Simulation summary

compound & symmetry & theory & unit cell volume [Å³] & number of atoms in the cell \\
\hline
K$_{2}$CuBi & Cmcm, orthorhombic & DFT-PBEsol & 528.9 & 16 \\